Calculated properties

Hf2SiGeO8 (I-4m2) was studied in MACE-MPA-0+D3(BJ) (machine-learned potential), where its unit cell volume equals 270.7 Å³ and its number of formula units Z equals 2.

Within BKS (force field), stishovite (SiO2) (P42/mnm) is found to have a volume of the unit cell of 45.75 Å³ and a number of formula units Z of 2.

intermetallic NiPt (Pm-3m) was studied in DFT-PBEsol, where its unit cell volume (Z = 1) equals 25.47 Å³.

NaKTa2S4 (sodium potassium tantalum sulfide) (P-3m1) was studied in DFT-r2SCAN, where its unit cell volume equals 150.1 Å³, its number of atoms in the cell equals 8 and its volume per atom equals 18.76 Å³.

Within DFT-PBE, Mg3ZnTe4 (magnesium zinc telluride) (P-43m) is found to have a cell volume of 265.6 Å³, a number of formula units Z of 1 and a volume per atom of 33.21 Å³.

Within DFT-HSE06, Ba4BiAsO8 (Cmmm) is found to have a conventional cell volume of 465.6 Å³ and a number of atoms in the cell of 28.

Within SevenNet-l3i5+D3(BJ) (machine-learned potential), Rb2CaZnF6 (Fm-3m) is found to have a unit cell volume (40 atoms) of 639.8 Å³.

LiRhSi2O6 (R3) was studied in SOGGA, where its unit-cell volume (hexagonal axes) equals 251.9 Å³, its number of atoms in the cell equals 30 and its volume per atom equals 8.395 Å³.

TaSiC2 (P3m1) was studied in PET-OMAD-S (machine-learned potential), where its unit cell volume (12 atoms) equals 146.4 Å³ and its volume per atom equals 12.20 Å³.

Within DFT-r2SCAN, intermetallic Fe5Al8 (R-3m) is found to have a volume of the conventional unit cell (hexagonal axes, Z = 3) of 501.9 Å³.

Na2LiAuS2 (Ibam) was studied in DFT-r2SCAN, where its conventional cell volume equals 500.2 Å³, its number of formula units Z equals 4 and its volume per atom equals 20.84 Å³.

Within DFT-r2SCAN, MgMn3SeTe3 (Amm2) (remark: not the ground state) is found to have a unit cell volume of 494.2 Å³ and a number of formula units Z of 2.

Within DFT-r2SCAN, YCu2Ge2 (yttrium copper germanide) (I4/mmm) is found to have a volume of the conventional unit cell (Z = 2) of 166.9 Å³.

Within MACE-MPA-0 (machine-learned potential), Hf2Ti2VN5 (hafnium titanium vanadium nitride) (Imm2) is found to have a unit cell volume of 207.9 Å³ and a number of formula units Z of 2.

CsIF (I4/mmm) was studied in DFT-r2SCAN, where its unit cell volume (Z = 4) equals 414.1 Å³ and its volume per atom equals 34.51 Å³.

RbKTl2I4 (P2/m) was studied in r2SCAN+rVV10, where its unit cell volume equals 352.7 Å³, its number of atoms in the cell equals 8 and its volume per atom equals 44.09 Å³.